At the r2SCAN+rVV10 level, C14H9BrN2O2 in P2_1 shows a ΔH_f of -0.07 eV per atom.
At the r2SCAN+rVV10 with HSE06 band edges level, Sb_Se in SeTe in P1 (Wyckoff 1a (0.73, 0.77, 0.84), at the chemical potential limit that most favors the defect) (remark: further charges may be stable) shows a defect formation enthalpy with the Fermi energy at midgap of 0.63 eV.
At the r2SCAN+rVV10 level, CsNbSe3 in Cmc2_1 shows an energy separation between the two highest valence bands of 0.62 eV.
At the r²SCAN level, Ti2Rh in I4/mmm (+1% biaxial strain in the (100) plane) (remark: without LO-TO splitting) shows a highest optical phonon frequency at Γ of 343 cm-1.
According to r2SCAN+U, Ba2NiFe10Sn2O22 in P-3m1 (at 300 K) has a κ_L of 4.3 W/(m·K), a k_L (no isotope scattering) of 4.4 W/(m·K), a lattice thermal conductivity at a grain size of 100 nm of 3.0 W/(m·K), a lattice thermal diffusivity α_L of 1.6 mm²/s, a C_V/V of 2.73 MJ/(m³ K) and a specific-heat-weighted anharmonic phonon linewidth in percent of frequency of 1.8.
At the GGA-PBEsol level, MgS3SeZn3 in R3m shows a lowest optical-branch frequency at the BZ center (negative for an imaginary mode) of 80.14 cm-1 and a lattice contribution to the c-axis thermal conductivity at 300 K of 14.16 W/(m·K).
At the r²SCAN level, F6GePu in Fm-3m shows a valence-band separation E_v1 − E_v2 within the VBM spin channel of 0.51 eV.
At the r2SCAN+U level, O9SrV4 in P4/n shows a root-mean-square displacement of Sr along one axis at 0 K of 0.041 Å, a root-mean-square displacement of V along one axis at 0 K of 0.039 Å and a root-mean-square displacement of O along one axis at 0 K of 0.060 Å.